Cu2CoSnS4 in I-42m, tetragonal
functional: HSE06+D3
remark: D3 may have made this false
cell volume: 305.6 Å³
number of atoms in the cell: 16

SrTiO3 in Amm2, orthorhombic
functional: MS2
remark: doubtful
cell volume: 120.0 Å³
number of formula units Z: 2

SrRu2GaAs in I4mm, tetragonal
functional: vdW-DF-cx
cell volume: 190.6 Å³
number of atoms in the cell: 10

PbMoSe4 in P3m1, trigonal
functional: DFT (LDA)
cell volume (Z = 1): 134.7 Å³

Ho2O2S in P-3m1, trigonal
functional: MACE-MPA-0 (machine-learned potential)
cell volume: 82.07 Å³
number of formula units Z: 1

HfAuGeAs in P4/nmm
functional: DFT-r2SCAN
cell volume: 146.8 Å³
number of atoms in the cell: 8

Ca2SrCl6 in P-62m, hexagonal
functional: MACE-MPA-0+D3(BJ) (machine-learned potential)
cell volume (9 atoms): 213.1 Å³

K2MgI4 in P21/m, monoclinic
functional: r²SCAN+rVV10
cell volume (14 atoms): 580.3 Å³

Mn2Au2O5 in C2/m, monoclinic
functional: r²SCAN+U
cell volume: 488.9 Å³
number of atoms in the cell: 36

half-Heusler TiIrSb
functional: DFT-PBEsol
cell volume: 227.6 Å³
number of atoms in the cell: 12

MgCdS2 in P3m1
functional: DFT-r2SCAN
cell volume: 96.12 Å³
number of atoms in the cell: 4
volume per atom: 24.03 Å³

InAlSb2 in P-6m2, hexagonal
functional: DFT-PBEsol
cell volume: 123.0 Å³
number of formula units Z: 1

CsAuF5 in C2/m
functional: DFT-r2SCAN
cell volume (Z = 2): 255.9 Å³

Cs2SrU2O7 in I4/mmm, tetragonal
functional: r²SCAN+U
cell volume (24 atoms): 452.9 Å³
volume per atom: 18.87 Å³

Fe6Co2PdPtNi2 in Cm
functional: DFT-PBEsol
cell volume (24 atoms): 279.2 Å³
volume per atom: 11.63 Å³

Pb2Sn2S3Te in Pmmm, orthorhombic
functional: r²SCANh
cell volume: 220.5 Å³
number of formula units Z: 1